DFT results

compound; symmetry; theory; formation energy [eV per atom]
ordered HfTa0.5Nb0.5Cr4; P-4m2, tetragonal; hybrid DFT (HSE06); 0.64
V4GaGe; P4/mmm, tetragonal; DFT (r2SCAN); -0.30